DFT results

* BaTa₂O₆ (Pbam): r²SCAN total magnetic moment per formula unit 0.00 μB
* Fe₂Ni₃ (C2/m): LDA magnetic moment 6.52 μB per formula unit
* TmNiBi (F-43m): r²SCAN (remark: other calculations of this phase find no net moment) net magnetisation per formula unit 1.82 μB
* Rb₃NaSn (R3̄m): r²SCAN net moment 0.00 μB/formula unit
* Pt7Ni (Fm-3m): HSE06 (remark: doubtful: the run may have ended in a false, metastable or unconverged electronic or spin state; other calculations of this phase find no net moment) total spin moment 4.22 μB/formula unit
* SrCdPF (P4/nmm): r²SCAN total magnetization 0.00 μB per formula unit
* CaMg₂Bi₂ (P3m1): r²SCAN magnetic moment 0.00 μB/formula unit
* Ba₂ZnSe₃ (Pnma): r²SCAN magnetic moment 0.00 μB per formula unit
* UPt₂Si₂ (P4/nmm): r²SCAN total magnetic moment per formula unit 0.00 μB
* RuCo₂Ag (P3m1): LDA (remark: another spin order may be lower) net moment 2.85 μB/formula unit
* pyrite-type NiSe₂: PBE+D3 (remark: D3 may have made this false) magnetic moment 0.00 μB/formula unit
* BaRu2C2 (I4/mmm): r²SCAN magnetic moment 0.00 μB per formula unit
* UZrTe₈ (P4/mcc): r²SCAN (remark: the magnetic order is undecided) net moment 2.0 μB/formula unit
* Pt3BrCl5 (C2/m): r²SCAN+rVV10 magnetic moment 0.00 μB/formula unit
* IrSi3P3 (P1): r²SCAN+rVV10 net moment per formula unit 0.00 μB
* TiAl₃O₆ (R3): PBEsol (remark: another spin order may be lower) net magnetic moment 1.0 μB/formula unit